{"formula": "Tl5Br4I", "sg": "C2/m", "xc": "DFT (PBEsol)", "unit cell volume [Å³]": 724.8, "number of atoms in the cell": 20, "volume per atom [Å³]": 36.24}
{"formula": "MnBiVO5", "sg": "P-1", "xc": "PBE+U", "unit cell volume [Å³]": 239.8, "number of atoms in the cell": 16, "volume per atom [Å³]": 14.99}
{"formula": "Cs2InF5", "sg": "P4/mmm", "xc": "r2SCAN meta-GGA", "unit cell volume [Å³]": 187.9, "number of atoms in the cell": 8}
{"formula": "MgCdIn4Te8", "sg": "F-43m", "xc": "PET-OMAD-S (machine-learned potential)", "conventional cell volume (56 atoms) [Å³]": 1819, "volume per atom [Å³]": 32.47}